Q: What does r2SCAN+D3(BJ) give for monoclinic ZnN<sub>2</sub>F<sub>2</sub> (space group C2/m)?
A: The unit-cell volume (10 atoms) is 137.9 Å³ and the volume per atom is 13.79 Å³.

Q: What does LDA give for PtNiGe2 (space group Pmc21)?
A: The unit-cell volume (8 atoms) is 114.3 Å³ and the volume per atom is 14.29 Å³.

Q: What does r2SCAN give for CdZn2S3 (space group Cc)?
A: The unit-cell volume (Z = 4) is 511.8 Å³.

Task: estimate the PET-OMAD-S (machine-learned potential) result for L12 ScGa<sub>3</sub>.
Answer: unit-cell volume (4 atoms) 66.19 Å³

Q: What does PBE+D3(BJ) give for monoclinic Bi<sub>3</sub>SbSe<sub>3</sub>Te<sub>3</sub> (space group Pm)?
A: The unit-cell volume (Z = 1) is 304.7 Å³ and the volume per atom is 30.47 Å³.

Task: estimate the PBE result for rhombohedral MgZnSi<sub>2</sub>O<sub>6</sub> (space group R3).
Answer: unit-cell volume (hexagonal axes) 275.9 Å³ and number of atoms in the cell 30

Task: estimate the LDA result for Cd4SSeTe2 (space group R3m, no. 160).
Answer: unit-cell volume (hexagonal axes) 709.7 Å³ and number of formula units Z 3

Task: estimate the vdW-DF-cx result for H2Hg2O3 (space group P-3m1).
Answer: unit-cell volume 82.82 Å³ and number of formula units Z 1